{"formula": "chalcopyrite GaAlP2", "xc": "PBEsol", "unit cell volume [Å³]": 324.3, "number of formula units Z": 4}
{"formula": "BaBi", "sg": "No. 189", "xc": "r2SCAN+rVV10", "unit-cell volume [Å³]": 538.3, "number of atoms in the cell": 12}
{"formula": "GaAl3As3Sb", "sg": "No. 8", "xc": "PBEsol", "unit-cell volume [Å³]": 387.6, "number of atoms in the cell": 16}
{"formula": "Sc6Ni2RuIr3", "sg": "C2/m", "xc": "PBEsol", "remark": "doubtful: it relaxed to a cell whose proportions differ from the given one's by over 8%", "volume of the conventional unit cell (24 atoms) [Å³]": 381.1}
{"formula": "PdPtAsI", "sg": "P3m1", "xc": "SevenNet-0 (machine-learned potential)", "conventional cell volume [Å³]": 85.41, "number of atoms in the cell": 4}
{"formula": "brannerite-type MgV2O6", "sg": "C2/m", "xc": "r2SCAN+U", "unit cell volume [Å³]": 201.8, "number of formula units Z": 2, "volume per atom [Å³]": 11.21}
{"formula": "α-cristobalite silica", "sg": "No. 92", "xc": "BKS (force field)", "volume of the unit cell (12 atoms) [Å³]": 158.1, "volume per atom [Å³]": 13.18}
{"formula": "CuAl2AsSe2", "sg": "No. 119", "xc": "LDA+U", "conventional cell volume [Å³]": 256.4, "number of atoms in the cell": 12}
{"formula": "Ti2NbN3", "sg": "No. 71", "xc": "PBEsol", "conventional cell volume (12 atoms) [Å³]": 116.5, "volume per atom [Å³]": 9.711}
{"formula": "Mo2GaC MAX phase", "sg": "No. 194", "xc": "r2SCAN", "unit cell volume (Z = 2) [Å³]": 105.9}
{"formula": "FrNiH", "sg": "No. 63", "xc": "BEEF-vdW", "volume of the unit cell (12 atoms) [Å³]": 316.5}
{"formula": "LuFCl2", "sg": "C2/c", "xc": "PET-MAD-S 1.6 (machine-learned potential)", "volume of the unit cell [Å³]": 312.8, "number of formula units Z": 4}
{"formula": "Ti4AgAl5", "sg": "No. 123", "xc": "r2SCAN", "unit-cell volume [Å³]": 160.9, "number of atoms in the cell": 10}
{"formula": "iron", "sg": "No. 225", "xc": "LAK", "remark": "doubtful", "volume of the conventional unit cell [Å³]": 41.53, "number of atoms in the cell": 4}
{"formula": "zinc aluminum telluride", "sg": "No. 111", "xc": "r2SCAN", "cell volume (Z = 1) [Å³]": 215.6}
{"formula": "LiGaTe2", "sg": "R3m", "xc": "SevenNet-0 (machine-learned potential)", "unit cell volume (hexagonal axes) [Å³]": 363.2, "number of formula units Z": 3}
{"formula": "Ba3SbO", "sg": "No. 221", "xc": "r2SCAN+rVV10", "unit cell volume (5 atoms) [Å³]": 154.8, "volume per atom [Å³]": 30.96}
{"formula": "Ti2CuGe", "sg": "P4/mmm", "xc": "HSE06", "unit cell volume (4 atoms) [Å³]": 59.03}
{"formula": "Sc3MgN", "sg": "No. 221", "xc": "PBE", "conventional cell volume [Å³]": 92.45, "number of formula units Z": 1}
{"formula": "palladium monocarbide", "sg": "No. 11", "xc": "r2SCAN+rVV10", "unit-cell volume (Z = 32) [Å³]": 764.2, "volume per atom [Å³]": 11.94}
{"formula": "La4O4TeS", "sg": "Cmmm", "xc": "r2SCAN", "unit cell volume (Z = 2) [Å³]": 423.7}
{"formula": "SrCu2SiS4", "sg": "No. 112", "xc": "PET-OMat-S (machine-learned potential)", "unit cell volume (16 atoms) [Å³]": 344.1}
{"formula": "CuAu-ordered copper aluminum diselenide", "xc": "r2SCAN", "unit cell volume (Z = 1) [Å³]": 86.04, "volume per atom [Å³]": 21.51}
{"formula": "ScWV4", "sg": "No. 216", "xc": "WC", "cell volume (Z = 4) [Å³]": 355.2}
{"formula": "Hf2ReAl", "sg": "No. 225", "xc": "r2SCAN+rVV10", "unit cell volume (Z = 4) [Å³]": 285.9}
{"formula": "La2Ir5Zn5", "sg": "No. 47", "xc": "r2SCAN", "unit cell volume (Z = 1) [Å³]": 207.8, "volume per atom [Å³]": 17.32}
{"formula": "Na2CuSn14As2", "sg": "F-43m", "xc": "r2SCAN", "unit-cell volume (152 atoms) [Å³]": 5233}
{"formula": "Zn4SeTe3", "sg": "No. 115", "xc": "PET-MAD-S 1.6 (machine-learned potential)", "cell volume [Å³]": 216.2, "number of formula units Z": 1}
{"formula": "Sc2Hf3Ge4", "sg": "No. 62", "xc": "r2SCAN+rVV10", "unit-cell volume [Å³]": 686.2, "number of atoms in the cell": 36}
{"formula": "Cs2LiAcCl6", "sg": "No. 225", "xc": "r2SCAN+rVV10", "unit cell volume [Å³]": 1248, "number of atoms in the cell": 40}
{"formula": "UNiSb2", "sg": "P4/nmm", "xc": "r2SCAN+rVV10", "volume of the conventional unit cell (8 atoms) [Å³]": 175.4}
{"formula": "Ti2BBi2", "sg": "No. 194", "xc": "PBE", "volume of the unit cell [Å³]": 224.4, "number of formula units Z": 2}